DFT results

## NiSn (space group P63/mmc)
Meep, on r2SCAN results
wire grid polarizer contrast ratio at 248 nm: 24.0 dB
wire-grid polarizer transmittance at 248 nm: 50 %

## trigonal Sn3Te2Se (space group P-3m1)
Meep, on r2SCAN+rVV10 results
wire grid polarizer contrast ratio at 248 nm: 11.5 dB
wire-grid polarizer transmittance at 248 nm: 40 %

## tetragonal Fe2YGe2 (space group I4/mmm)
Meep, on r2SCAN results
wire grid polarizer contrast ratio at 248 nm: 33.1 dB
wire-grid polarizer transmittance at 248 nm: 44 %

## rhombohedral BiAg6F12 (space group R-3)
Meep, on r2SCAN results
wire grid polarizer contrast ratio at 248 nm: 3.8 dB
wire-grid polarizer transmittance at 248 nm: 73 %

## AlB2-type ZrB2
Meep, on r2SCAN results
wire grid polarizer contrast ratio at 248 nm: 30.6 dB
wire-grid polarizer transmittance at 248 nm: 44 %

## orthorhombic Nb2Ti3FeO12 (space group Cmmm)
Meep, on r2SCAN+U with the gap of HSE06 results
wire grid polarizer contrast ratio at 248 nm: 38.0 dB
wire-grid polarizer transmittance at 248 nm: 44 %

## rhombohedral MgCa2SrTe4 (space group R-3m)
Meep, on r2SCAN with the gap of HSE06 results
wire grid polarizer contrast ratio at 248 nm: 42.3 dB
wire-grid polarizer transmittance at 248 nm: 41 %